Computed values

Calculations on Ti0.8Pr0.2O1.9 on a GaN substrate with r²SCAN with hybrid band edges (remark: a learned potential made the glass; 4f levels left out) yield a hole barrier of 0.809 eV.

Calculations on HfCuGaGe in P4/nmm with r²SCAN yield a wavelength (dip in reflectance) of 530 nm and a reflectance (dip in reflectance) of 42 %.

Calculations on TiNiIr in P63/mmc with r²SCAN yield a superconducting gap of 0.052 meV, a London penetration depth of 56 nm, a coherence length of 1000 nm, a Sommerfeld coefficient with phonon enhancement of 6.7 mJ/(K² mol of formula units), a states of both spins at Fermi level of 0.68 per eV per atom and a plasma energy of 4.2 eV.

With GGA-PBEsol, we obtain for Ti2TaFe in I4/mmm a net magnetic moment of 0.0 μB/atom.